DFT results

crystal; symmetry; theory; result
wurtzite CdS; P6₃mc; SevenNet-l3i5+D3(BJ) (machine-learned potential); "unit cell volume 101.1 Å³; number of formula units Z 2"
monoclinic Cu2 O11 Ta4; C2/c; HSE; "unit cell volume 832.3 Å³; number of formula units Z 4; volume per atom 12.24 Å³"
tetragonal Ce1 Ir1 Si2 Tc1; I4̄m2; r²SCAN; "volume of the unit cell (Z = 2) 173.9 Å³; volume per atom 17.39 Å³"
cubic ordered SnSe₀.₇₅S₀.₂₅; Pm3̄m; GGA-PBE; cell volume (8 atoms) 216.6 Å³
tetragonal Br3 Cd1 Cs1; I4/mcm; r²SCAN; "volume of the conventional unit cell (Z = 4) 680.8 Å³; volume per atom 34.04 Å³"
trigonal Ba2 In1 Li6; P3̄m1; r²SCAN; "unit-cell volume 264.3 Å³; number of atoms in the cell 9"
HgI4; C222; r2SCAN+rVV10; "cell volume (10 atoms) 439.3 Å³; volume per atom 43.93 Å³"
orthorhombic C1 F1 Lu1 N2; Pmmm; r²SCAN; "unit cell volume 81.25 Å³; number of formula units Z 1"